Calculated properties

- tetragonal Ag2BiSbSe4 in No. 119: DFT (r2SCAN) states at the Fermi level 0.079 per eV per atom
- orthorhombic Co5NiPt4 in No. 47: DFT (r2SCAN) states at the Fermi level 0.65 per eV per atom
- InSn3 in P-6m2: DFT (r2SCAN) states at the Fermi level 0.54 per eV per atom
- UGa2 in P6/mmm: DFT (r2SCAN) states at the Fermi level 0.64 per eV per atom
- monoclinic Zr4Ru2In5 in No. 10: DFT (r2SCAN) states at the Fermi level 0.56 per eV per atom
- tetragonal Sr2Rh4GaGe3 in No. 115: DFT (r2SCAN) states at the Fermi level 0.44 per eV per atom
- tetragonal Sc2Fe3Si5 in No. 128: DFT (r2SCAN) states at the Fermi level 0.36 per eV per atom
- hexagonal SrPt2P in No. 180: DFT (r2SCAN) states at the Fermi level 0.41 per eV per atom
- Sc5Hf in Amm2: DFT (r2SCAN) states at the Fermi level 1.10 per eV per atom
- rhombohedral Y4Ir2Au in No. 166: DFT (r2SCAN) states at the Fermi level 0.52 per eV per atom
- tetragonal NbWMo6 in No. 123: DFT (r2SCAN) states at the Fermi level 0.41 per eV per atom
- orthorhombic Rb2MnAlSe4 in No. 70: r2SCAN+rVV10 states at the Fermi level 0.28 per eV per atom
- La4Rh in Pm: DFT (r2SCAN) states at the Fermi level 1.09 per eV per atom
- tetragonal TbRh4B4 in No. 137: DFT (r2SCAN) states at the Fermi level 0.48 per eV per atom
- tetragonal Cu4Au4Ga in No. 139: DFT (r2SCAN) states at the Fermi level 0.30 per eV per atom
- tetragonal Ni5ZnTe in No. 123: DFT (r2SCAN) states at the Fermi level 0.38 per eV per atom
- orthorhombic MgNi2O4 in No. 63: r2SCAN+U states at the Fermi level 0.19 per eV per atom
- monoclinic BaMg3Zn in No. 11: DFT (r2SCAN) states at the Fermi level 0.60 per eV per atom
- triclinic In5Ga2Sn in No. 2: DFT (r2SCAN) states at the Fermi level 0.41 per eV per atom
- orthorhombic Sr2Au3Zn2 in No. 63: DFT (r2SCAN) states at the Fermi level 0.39 per eV per atom
- hexagonal Ba2IrGa3 in No. 194: DFT (r2SCAN) states at the Fermi level 0.62 per eV per atom
- monoclinic In3Ga2Sn4 in No. 15: DFT (r2SCAN) states at the Fermi level 0.36 per eV per atom
- monoclinic Pt6Ge5 in No. 11: DFT (r2SCAN) states at the Fermi level 0.18 per eV per atom
- orthorhombic ZrRh6Al5 in No. 65: DFT (r2SCAN) states at the Fermi level 0.29 per eV per atom